Computed values

[LDA] Sr3Li3P2Sb (P-62m): volume of the unit cell (9 atoms) = 202.2 Å³, volume per atom = 22.47 Å³
[rev-vdW-DF2] Re2PtSe2Te4 (P-6m2): volume of the unit cell (Z = 1) = 226.1 Å³
[PBEsol] Ga2Rh4VMg (P4/mmm): cell volume = 108.7 Å³, number of atoms in the cell = 8
[PBEsol] NbMo (R-3m): unit cell volume (hexagonal axes, Z = 3) = 100.4 Å³
[TM] NaAgBaSe2 (Cmme): unit cell volume = 523.3 Å³, number of formula units Z = 4, volume per atom = 26.16 Å³
[HSE06] GaCdCuS3 (Cm): conventional cell volume (12 atoms) = 251.7 Å³
[HSE06] AgRu2Mg3 (P4/mmm): unit cell volume (6 atoms) = 98.27 Å³
[PET-OMat-S (machine-learned potential)] SnCdFe3 (R3m): conventional cell volume (hexagonal axes, Z = 6) = 479.9 Å³
[vdW-DF2] VMo3Te8 (Pmm2): conventional cell volume = 356.2 Å³, number of formula units Z = 1
[r²SCAN] Be3SrO4 (P-62c): unit cell volume = 162.7 Å³, number of formula units Z = 2
[rVV10] TlZnF6 (P-1) (remark: doubtful: it relaxed to a cell whose proportions differ from the given one's by over 8%): unit-cell volume (Z = 1) = 109.9 Å³
[PET-OMAD-S (machine-learned potential)] Ag2CsRbTe2 (C2/m): unit cell volume (12 atoms) = 417.2 Å³
[optB88-vdW] Ni2CuIn3 (Cmmm): cell volume V (12 atoms) = 215.7 Å³, volume per atom = 17.97 Å³
[BEEF-vdW] Cu2Ni2NbTi (P-3m1): unit cell volume = 80.40 Å³, number of formula units Z = 1
[HSE06] Sr2MgIrO6 (I4/m): unit cell volume = 243.8 Å³, number of formula units Z = 2
[PBEsol] Hf3ZrO8 (P2/m): unit-cell volume = 149.2 Å³, number of formula units Z = 1, volume per atom = 12.44 Å³
[PBEsol] Th5O8Te2 (I4/mmm): cell volume V = 516.9 Å³, number of formula units Z = 2, volume per atom = 17.23 Å³
[PET-OMAD-S (machine-learned potential)] InScN2 (Pna21): volume of the unit cell (16 atoms) = 236.6 Å³
[r²SCAN] Os2ZnO6 (P42/mnm): volume of the conventional unit cell (18 atoms) = 194.9 Å³
[SevenNet-l3i5 (machine-learned potential)] AgTa (P4/mmm): unit cell volume (2 atoms) = 35.24 Å³
[PBEsol] AlHgAsSe (R3m): cell volume V (hexagonal axes) = 305.2 Å³, number of atoms in the cell = 12, volume per atom = 25.44 Å³
[r2SCAN+rVV10] Mg3Se2S (P-3m1): unit cell volume = 116.0 Å³, number of formula units Z = 1
[r²SCAN] Hf4N3 (R-3m): volume of the conventional unit cell (hexagonal axes) = 277.8 Å³, number of formula units Z = 3
[r²SCAN] MgHfNi4 (F-43m): unit cell volume = 311.3 Å³, number of atoms in the cell = 24